Computed values

LaPt$_2$Al$_2$ in #129 was studied in r2SCAN meta-GGA, where its absorption of a small sphere in water (400 to 700 nm) equals 26 μm²/μm³ and its absorption of a small sphere in water (700 to 1350 nm) equals 5.9 μm²/μm³.

Within r2SCAN meta-GGA, PdSiSb in #14 is found to have an absorption of a small sphere in water (400 to 700 nm) of 7.8 μm²/μm³ and an absorption of a small sphere in water (700 to 1350 nm) of 2.6 μm²/μm³.

Pt3Cu3In2 in Pmmm was studied in r2SCAN meta-GGA, where its absorption of a small sphere in water (400 to 700 nm) equals 20 μm²/μm³ and its absorption of a small sphere in water (700 to 1350 nm) equals 4.4 μm²/μm³.

Within r2SCAN meta-GGA, La$_4$NiIr$_2$ in #12 is found to have an absorption of a small sphere in water (400 to 700 nm) of 16 μm²/μm³ and an absorption of a small sphere in water (700 to 1350 nm) of 6.5 μm²/μm³.

Ca2Zn17 in R-3m was studied in r2SCAN meta-GGA, where its absorption of a small sphere in water (400 to 700 nm) equals 9.7 μm²/μm³ and its absorption of a small sphere in water (700 to 1350 nm) equals 3.7 μm²/μm³.

Ta$_4$VRu$_3$ in #47 was studied in r2SCAN meta-GGA, where its absorption of a small sphere in water (400 to 700 nm) equals 9.3 μm²/μm³ and its absorption of a small sphere in water (700 to 1350 nm) equals 3.5 μm²/μm³.

SrLa$_3$Co in #65 was studied in r2SCAN meta-GGA, where its absorption of a small sphere in water (400 to 700 nm) equals 20 μm²/μm³ and its absorption of a small sphere in water (700 to 1350 nm) equals 6.4 μm²/μm³.

Nb$_3$VMn$_4$ in #123 was studied in r2SCAN meta-GGA, where its absorption of a small sphere in water (400 to 700 nm) equals 8.9 μm²/μm³ and its absorption of a small sphere in water (700 to 1350 nm) equals 3.5 μm²/μm³.